Simulation summary

Within DFT (r2SCAN), Fe2NiH (Immm) is found to have a unit cell volume of 73.52 Å³ and a number of atoms in the cell of 8.
Within DFT (r2SCAN), YAuGe (Cmcm) is found to have a unit cell volume (12 atoms) of 256.0 Å³ and a volume per atom of 21.33 Å³.